GGA-PBE predicts that fluorite-type AuIn2 (4 GPa) has a minimum optical phonon frequency ω_min at the Γ point (imaginary modes negative) of 121.8 cm^-1, an average linear CTE at 300 K of 14.88 ppm/°C, a Gruneisen gamma at 300 K of 1.960, a heat capacity Cp at 300 K of 75.90 J/(mol K) and an entropy (298.15 K) of 138.90 J/(mol K).

PBEsol, harmonic gives AgBiOSe in P4/nmm an upper-to-lower edge frequency ratio of the lowest phonon band gap (PBEsol, 1 if no gap) of 1.37, a PBEsol zero-point energy of 29.5 meV/atom and a vibrational contribution to the entropy at T = 298 K from DFT-PBEsol of 155.6 J/(mol K).